Ba2Ag4ZnIn3 (P-4m2) was studied in r2SCAN meta-GGA, where its nearest neighbours (Ag–In) equals 2.78 Å, its nearest neighbours (Ag–Zn) equals 2.78 Å and its nearest neighbours (Ba–Zn) equals 3.64 Å.